thallium manganese sulfide TlMn₃S₆ in P3̄m1 / DFT-r2SCAN (remark: the magnetic order is undecided) / total spin moment per formula unit: 9.58 μB
CrHf₂CN₂ in P3̄m1 / DFT-r2SCAN / net magnetic moment: 0.00 μB per formula unit
K₂RhCl₂F₄ in I4/mmm / DFT-r2SCAN / total magnetic moment: 1.00 μB per formula unit
lanthanum copper palladium oxide La₂CuPdO₂ in R3m / DFT-PBE / total magnetic moment: 0.00 μB per formula unit